formula; symmetry; method; R at λ = 450 nm [%]; R at λ = 550 nm [%]; R at λ = 633 nm [%]; R at λ = 650 nm [%]
Al4Zn2Hf3; C2/m, no. 12; DFT-r2SCAN; 47; 47; 49; 50
In2Pd4YSr; P-6m2, no. 187; DFT-r2SCAN; 40; 45; 61; 64
ZnPtMg6; I4/mmm, no. 139; DFT-r2SCAN; 80; 82; 82; 82
Ta3SrBa4O12; Im-3m, no. 229; DFT-r2SCAN; 12; 9; 7; 7
Sc4AsPSe2; P2/m, no. 10; DFT-r2SCAN; 33; 28; 26; 25
TlHg2Br; Cmcm, no. 63; r2SCAN+rVV10; 55; 47; 39; 38
Cu4PdPa; F-43m, no. 216; DFT-r2SCAN; 53; 47; 47; 47
AlNb4Ti; P21/m, no. 11; DFT-r2SCAN; 51; 57; 64; 64
ZnSc2Y; Immm, no. 71; DFT-r2SCAN; 50; 51; 48; 49
Ba3Pt7Ag2; R-3m; DFT-r2SCAN; 50; 56; 59; 59
Ni2MgY2; Cmmm, no. 65; DFT-r2SCAN; 52; 57; 57; 58
AlMg2Sc3; P4/mmm, no. 123; DFT-r2SCAN; 57; 58; 57; 57
Ru2YbSi2; I4/mmm, no. 139; DFT-r2SCAN; 41; 48; 47; 48
BiSc3Sb2; Immm, no. 71; r2SCAN+rVV10; 45; 45; 46; 46
AuV2TaN; P4/mmm, no. 123; DFT-r2SCAN; 54; 52; 53; 53
AlRuMnTa; P4mm, no. 99; DFT-r2SCAN; 49; 52; 54; 54
Zr3ScN; Pm-3m, no. 221; DFT-r2SCAN; 50; 43; 45; 44
SnGaHf4N2; P-6m2, no. 187; DFT-r2SCAN; 55; 52; 51; 51
AlZn17Sc; R3m, no. 160; DFT-r2SCAN; 73; 71; 69; 69
La4PTe3; I4/mmm, no. 139; r2SCAN+rVV10; 21; 21; 15; 13
ScPd6Al5; Cmmm; DFT-r2SCAN; 49; 48; 51; 52
Hf5Ru6Sb; Immm; DFT-r2SCAN; 47; 48; 50; 51
CuAg2GeTe4; I-4, no. 82; r2SCAN+rVV10; 27; 20; 25; 26
Zn4YSr2Si4; Immm, no. 71; DFT-r2SCAN; 48; 44; 42; 41
Nb7S8; P3m1, no. 156; DFT-r2SCAN; 48; 48; 47; 47
Ta2Te; P4/nmm, no. 129; r2SCAN+rVV10; 46; 50; 53; 53
LaHfSn3; P63/mmc; DFT-r2SCAN; 51; 57; 57; 56
AuAgMgSr; R3m, no. 160; DFT-r2SCAN; 63; 69; 69; 69
Ti2CoS4; Fd-3m, no. 227; DFT-r2SCAN; 31; 28; 29; 29
Zn2NiSc; Cmcm, no. 63; DFT-r2SCAN; 59; 57; 53; 54
MoCo2Si; P4/mmm, no. 123; DFT-r2SCAN; 59; 57; 52; 51
Ga4Ru5Sc; P4/mmm, no. 123; DFT-r2SCAN; 42; 38; 33; 36